Calculated properties

* hexagonal Zr3NiPd2Zn3 [P-62m, no. 189]: DFT (r2SCAN) heat of formation -0.53 eV atom⁻¹
* monoclinic Sc2Rh3O8 [C2/m, no. 12]: DFT (r2SCAN) heat of formation -1.98 eV atom⁻¹
* monoclinic CuZnGe2O6 [C2/c, no. 15]: DFT (r2SCAN) m* of holes at 17° from the a-axis 3.0 m₀, hole mass along the b-axis 3.5 m₀, mh at 17° to the (001) plane normal 36 m₀
* rhombohedral AlLaAg2 [R-3m, no. 166]: hybrid DFT (HSE06) mean atomic volume 22.8 Å3/atom
* orthorhombic Eu2Cu5Al5 [Pmmm, no. 47]: DFT (r2SCAN) europium 5d density of states at the Fermi energy per eV per europium atom 0.53, europium 4f density of states at the Fermi energy per eV per europium atom 1.38, copper 3d density of states at the Fermi energy per eV per copper atom 0.099, aluminum 3p density of states at the Fermi energy per eV per aluminum atom 0.39
* lonsdaleite germanium, Li_i, under the most favorable growth conditions for the defect: r²SCAN with HSE06 band edges defect formation energy at mid-gap 0.63 eV
* monoclinic Ta6W [C2/m, no. 12]: DFT (r2SCAN) principal EFG component Vzz at the W site 2.97 ×10²¹ V/m², W-site field-gradient asymmetry parameter 0.85
* triclinic C20H17NO2 [P1, no. 1]: r²SCAN+rVV10 electron effective mass at 10° from [1−11] 2.3 m₀, electron effective mass at 8° from [011] 6.0 m₀, conduction-band effective mass at 21° from the a axis 15 m₀
* SrO2 [C2/c]: QSGW with the vertex vertex-corrected QSGW band gap 6.93 eV, Eg^dir (QSGW + vertex) 7.06 eV
* tetragonal MgZr2Al [P4/mmm, no. 123]: EAM (force field) lowest zone-centre optic mode frequency (negative when imaginary) 72.16 1/cm
* orthorhombic copper germanium sulfide [Imm2, no. 44], n-type carriers: HSE06 with spin–orbit coupling max. power factor/τ (Seebeck magnitude ≥ 100 μV/K, T = 300 K) 8.5 ×10¹⁰ W/(m K² s)
* hexagonal Y10RhAl3 [P6_3/mmc, no. 194]: DFT (r2SCAN) mean Y on-site force constant 80 N/m, mean Rh on-site force constant 86 N/m, mean Al on-site force constant 58 N/m
* monoclinic C12H10Cl3NO3S [P2_1/m, no. 11]: r²SCAN+rVV10 electron m* (∥ b) 6.3 m₀, conduction-band effective mass at 5° from the a axis 8.1 m₀, effective electron mass at 5° to the ab-plane normal 34 m₀
* tetragonal TiSnO4 [I4_1md, no. 109]: DFT (r2SCAN) elastic tensor component C11 442 GPa, elastic tensor component C12 13.8 GPa, elastic tensor component C13 160 GPa, elastic tensor component C33 450 GPa, elastic tensor component C44 108 GPa, elastic tensor component C66 40.5 GPa
* triclinic C11H13NO3 [P-1, no. 2]: r²SCAN with spin–orbit coupling r2SCAN Eg w/ SOC 3.20 eV
* orthorhombic CaMg2S3 [Immm, no. 71]: DFT (r2SCAN) calculated band gap Eg 3.55 eV
* tetragonal Hf4WCr [P4/mmm, no. 123]: optB86b-vdW+SOC D(E) averaged from about 0.2 eV below to about 0.2 eV above EF 1.629 states/eV per atom, largest atomic spin magnetic moment 1.508 Bohr magnetons, maximum absolute site-resolved orbital moment m_orb 0.084 Bohr magnetons
* orthorhombic nickel arsenate, 300 K: r²SCAN+U cutoff frequency for 50% of the phonon heat transport 77 1/cm, cutoff frequency for 90% of the phonon heat transport 158 1/cm
* Sc6PtP2Se3 [P-1], neutral Se vacancy (site 2 of 2), 36-atom cell, from the pure elements: DFT-PBEsol defect formation enthalpy ΔHf 4.10 eV
* orthorhombic AgCoPdO4 [Imma, no. 74]: hybrid DFT (HSE06) high-frequency dielectric constant 8.50, RI 2.92, optical birefringence 0.462, below-gap reflectance 0.239, electronic part of the polarisability (αel) 13.4 Å³ per formula unit
* hexagonal InB2 [P6/mmm, no. 191]: DFT-PBEsol C33 113.9 GPa, C44 28.15 GPa, Hill-averaged Poisson ratio 0.290, polycrystalline longitudinal sound velocity 5.602 km s⁻¹, polycrystalline transverse sound velocity 3.049 km s⁻¹, θD^el 448.3 K
* BaV3O8 [P21/m]: hybrid DFT (HSE06) calculated band gap Eg 2.77 eV
* tetragonal Ni6GeTe2 [I4mm, no. 107]: DFT (r2SCAN) (remark: metallic, and in good metals electrons carry most of the heat) bulk-to-shear modulus ratio 2.67, longitudinal acoustic velocity 4.60 km s⁻¹, vt 2.30 km s⁻¹, average sound velocity 2.58 km s⁻¹, Debye temperature (ΘD) 316 K, κ_min 0.87 W m-1 K-1
* trigonal Hf5FeS6 [P-31m, no. 162]: rSCAN (remark: not the ground state; doubtful: it includes the strain energy of another functional's geometry) ΔE_mix vs. P63/mmc HfS and P63/mmc FeS -21.46 meV per atom